First-principles data

tetragonal Mn2RhPt (I4/mmm)
functional: DFT (r2SCAN)
unscreened plasma frequency: 3.74 eV
rms band velocity at the Fermi level: 2.63 ×10⁵ m/s
electrical resistivity times electron MFP: 10.4 ×10⁻¹⁶ Ω m²
lowest plasma frequency ωp: 3.14 eV
ωp,max: 4.01 eV
resistivity–mean free path product along the best axis: 9.11 ×10⁻¹⁶ Ω m²

rhombohedral CaSc2MgAu4 (R-3m)
functional: DFT (r2SCAN)
unscreened plasma frequency: 4.30 eV
rms band velocity at the Fermi level: 5.05 ×10⁵ m/s
electrical resistivity times electron MFP: 14.6 ×10⁻¹⁶ Ω m²
lowest plasma frequency ωp: 4.24 eV
ωp,max: 4.40 eV
resistivity–mean free path product along the best axis: 14.5 ×10⁻¹⁶ Ω m²

monoclinic TaCoIr (C2/m)
functional: DFT (r2SCAN)
unscreened plasma frequency: 3.39 eV
rms band velocity at the Fermi level: 3.69 ×10⁵ m/s
electrical resistivity times electron MFP: 17.8 ×10⁻¹⁶ Ω m²
lowest plasma frequency ωp: 3.16 eV
ωp,max: 3.72 eV
resistivity–mean free path product along the best axis: 15.3 ×10⁻¹⁶ Ω m²

tetragonal BiMgPtO6 (P42nm)
functional: DFT (r2SCAN)
unscreened plasma frequency: 0.51 eV
rms band velocity at the Fermi level: 0.83 ×10⁵ m/s
electrical resistivity times electron MFP: 170 ×10⁻¹⁶ Ω m²
lowest plasma frequency ωp: 0.29 eV
ωp,max: 0.59 eV
resistivity–mean free path product along the best axis: 130 ×10⁻¹⁶ Ω m²

tetragonal Tm2Au2In (P4/mbm)
functional: DFT (r2SCAN)
unscreened plasma frequency: 4.20 eV
rms band velocity at the Fermi level: 5.43 ×10⁵ m/s
electrical resistivity times electron MFP: 16.6 ×10⁻¹⁶ Ω m²
lowest plasma frequency ωp: 3.12 eV
ωp,max: 5.78 eV
resistivity–mean free path product along the best axis: 9.00 ×10⁻¹⁶ Ω m²

trigonal Ru2Rh2Pt (P-3m1)
functional: DFT (r2SCAN)
unscreened plasma frequency: 7.07 eV
rms band velocity at the Fermi level: 5.37 ×10⁵ m/s
electrical resistivity times electron MFP: 5.66 ×10⁻¹⁶ Ω m²
lowest plasma frequency ωp: 4.82 eV
ωp,max: 7.97 eV
resistivity–mean free path product along the best axis: 4.53 ×10⁻¹⁶ Ω m²

Ca2In3Ga2 (C2/m)
functional: DFT (r2SCAN)
unscreened plasma frequency: 5.12 eV
rms band velocity at the Fermi level: 7.65 ×10⁵ m/s
electrical resistivity times electron MFP: 15.1 ×10⁻¹⁶ Ω m²
lowest plasma frequency ωp: 3.96 eV
ωp,max: 5.89 eV
resistivity–mean free path product along the best axis: 12.2 ×10⁻¹⁶ Ω m²

cubic ScCoRuAl (F-43m)
functional: DFT (r2SCAN)
unscreened plasma frequency: 3.53 eV
rms band velocity at the Fermi level: 2.72 ×10⁵ m/s
electrical resistivity times electron MFP: 11.5 ×10⁻¹⁶ Ω m²

orthorhombic Zr2TeSe2 (Immm)
functional: r²SCAN+rVV10
unscreened plasma frequency: 4.07 eV
rms band velocity at the Fermi level: 5.59 ×10⁵ m/s
electrical resistivity times electron MFP: 17.5 ×10⁻¹⁶ Ω m²
lowest plasma frequency ωp: 2.15 eV
ωp,max: 5.73 eV
resistivity–mean free path product along the best axis: 9.97 ×10⁻¹⁶ Ω m²

monoclinic BaCaPd (P21/m)
functional: DFT (r2SCAN)
unscreened plasma frequency: 2.01 eV
rms band velocity at the Fermi level: 3.54 ×10⁵ m/s
electrical resistivity times electron MFP: 47.3 ×10⁻¹⁶ Ω m²
lowest plasma frequency ωp: 1.52 eV
ωp,max: 2.29 eV
resistivity–mean free path product along the best axis: 36.3 ×10⁻¹⁶ Ω m²

monoclinic Zr2CuIn3 (Cm)
functional: DFT (r2SCAN)
unscreened plasma frequency: 2.30 eV
rms band velocity at the Fermi level: 4.00 ×10⁵ m/s
electrical resistivity times electron MFP: 39.6 ×10⁻¹⁶ Ω m²
lowest plasma frequency ωp: 1.84 eV
ωp,max: 2.99 eV
resistivity–mean free path product along the best axis: 23.8 ×10⁻¹⁶ Ω m²

orthorhombic YScIr (Pnma)
functional: DFT (r2SCAN)
unscreened plasma frequency: 2.06 eV
rms band velocity at the Fermi level: 2.20 ×10⁵ m/s
electrical resistivity times electron MFP: 28.7 ×10⁻¹⁶ Ω m²
lowest plasma frequency ωp: 1.83 eV
ωp,max: 2.25 eV
resistivity–mean free path product along the best axis: 25.0 ×10⁻¹⁶ Ω m²

monoclinic La3Ga4Al7 (C2/m)
functional: DFT (r2SCAN)
unscreened plasma frequency: 3.56 eV
rms band velocity at the Fermi level: 6.21 ×10⁵ m/s
electrical resistivity times electron MFP: 25.8 ×10⁻¹⁶ Ω m²
lowest plasma frequency ωp: 3.21 eV
ωp,max: 3.74 eV
resistivity–mean free path product along the best axis: 22.9 ×10⁻¹⁶ Ω m²

V4SbSe8 (I-4m2)
functional: DFT (r2SCAN)
unscreened plasma frequency: 1.86 eV
rms band velocity at the Fermi level: 3.59 ×10⁵ m/s
electrical resistivity times electron MFP: 61.4 ×10⁻¹⁶ Ω m²
lowest plasma frequency ωp: 1.85 eV
ωp,max: 1.87 eV
resistivity–mean free path product along the best axis: 56.9 ×10⁻¹⁶ Ω m²

MgPt3Cu2 (Cmmm)
functional: DFT (r2SCAN)
unscreened plasma frequency: 5.94 eV
rms band velocity at the Fermi level: 7.04 ×10⁵ m/s
electrical resistivity times electron MFP: 10.6 ×10⁻¹⁶ Ω m²
lowest plasma frequency ωp: 4.91 eV
ωp,max: 6.64 eV
resistivity–mean free path product along the best axis: 8.65 ×10⁻¹⁶ Ω m²

La2MnAl3 (R-3m)
functional: DFT (r2SCAN)
unscreened plasma frequency: 3.75 eV
rms band velocity at the Fermi level: 4.72 ×10⁵ m/s
electrical resistivity times electron MFP: 17.9 ×10⁻¹⁶ Ω m²
lowest plasma frequency ωp: 3.68 eV
ωp,max: 3.78 eV
resistivity–mean free path product along the best axis: 17.6 ×10⁻¹⁶ Ω m²